DFT results

We ran r2SCAN+rVV10 on Cs3LiTh2Se6 (C2/m) and found that its energy above hull is 23 meV/atom, its cohesive energy is 4.54 eV/atom, its density is 5.51 g/cm³ and its formation energy with spin-orbit coupling is -1.803 eV/atom.

When C15 PrMg2(100) on top of antifluorite Rh2P(100) is calculated with r2SCAN+rVV10, the work of separation is 3.82 J/m², the shortest distance across is 2.55 Å and the contact potential is -1.55 eV.

We ran r2SCAN+rVV10 on ZnSm2BaSe5 (I4/mcm, #140) and found that its bulk modulus is 61 GPa.

We ran r²SCAN on Ga4PtPd2Ba (R-3m, #166) and found that its electrons per atom (filled shells, Ga 4s) is 1.2, its band centre from the Fermi level (filled shells, Ga 4s) is -6.49 eV, its electrons per atom (filled shells, Ga 4p) is 2.2 and its band centre from the Fermi level (filled shells, Ga 4p) is -3.56 eV.